Computed values

hexagonal SbB₅N₆ (P6̄m2); PBE+D3(BJ); conventional cell volume (12 atoms): 132.1 Å³; volume per atom: 11.01 Å³
LaCuOSe (P4/nmm); DFT (PBEsol); cell volume V: 139.4 Å³; number of atoms in the cell: 8
tetragonal ordered CdSe₀.₂Te₀.₈ (I4̄); bond-order (force field); volume of the conventional unit cell: 653.1 Å³; number of atoms in the cell: 20
monoclinic PdGeS₃ (C2/m); r2SCAN+rVV10; unit cell volume: 428.0 Å³; number of atoms in the cell: 20
Ag16Mg8Ga7AlF56 (C2/m); r2SCAN meta-GGA; unit cell volume: 2256 Å³; number of formula units Z: 2
tetragonal HfPdCoSi₂ (I4̄m2); r2SCAN meta-GGA; volume of the unit cell (Z = 2): 143.1 Å³
cubic Ni₂CuSb (Fm3̄m); r2SCAN meta-GGA; volume of the unit cell (Z = 4): 207.9 Å³; volume per atom: 12.99 Å³
orthorhombic Ca(VO)₂(PO₄)₂ (Fdd2); r2SCAN+U; volume of the unit cell (Z = 8): 1331 Å³
trigonal Li₁₄Cu₂S₉ (P3̄); r2SCAN meta-GGA; unit cell volume (25 atoms): 408.5 Å³
orthorhombic Li₂B₂Se₅ (Cmcm); DFT (PBE); conventional cell volume: 876.2 Å³; number of atoms in the cell: 36
rhombohedral ordered MgS₀.₂Se₀.₆Te₀.₂ (R3m); DFT (PBEsol); cell volume V (hexagonal axes): 801.1 Å³; number of atoms in the cell: 30
cubic Ra₂MnZrO₆ (Fm3̄m); r2SCAN+U; cell volume: 549.6 Å³; number of formula units Z: 4; volume per atom: 13.74 Å³
monoclinic KCu₄AsS₄ (P2₁); optB86b-vdW; unit cell volume (20 atoms): 384.6 Å³
zinc-blende ZnS (F4̄3m); HSE06 hybrid DFT; unit cell volume (8 atoms): 159.8 Å³
tetragonal HfNbRh₆ (P4/mmm); HSE06 hybrid DFT; unit cell volume: 116.3 Å³; number of formula units Z: 1
tetragonal Ti₃Re₂AuHg (P4/mmm); r2SCAN meta-GGA; unit-cell volume (Z = 2): 228.3 Å³; volume per atom: 16.31 Å³
hexagonal Hf₃Ti₃Ge₂Si (P6̄2m); r2SCAN meta-GGA; cell volume V (9 atoms): 157.2 Å³
AgNa2BiBr6 (R3); r2SCAN+D3(BJ)-ATM; cell volume (hexagonal axes, 30 atoms): 901.8 Å³; volume per atom: 30.06 Å³
orthorhombic MnFe₂ (Fmmm); DFT (PBEsol); volume of the unit cell (12 atoms): 128.5 Å³
orthorhombic Ti₃N₄ (Pnma); MACE-MPA-0 (machine-learned potential); conventional cell volume (Z = 4): 281.7 Å³
trigonal BeCd₅Te₆ (P3m1); r2SCAN meta-GGA; cell volume (Z = 1): 398.3 Å³; volume per atom: 33.19 Å³
orthorhombic HfCuZn (Immm); DFT (PBEsol); cell volume (Z = 4): 182.5 Å³
tetragonal Ti₃VFe₄ (P4/mmm); MACE-MPA-0 (machine-learned potential); volume of the unit cell (Z = 1): 101.5 Å³
orthorhombic Cs₂AgClF₈ (Immm); r2SCAN meta-GGA; unit cell volume: 440.2 Å³; number of formula units Z: 2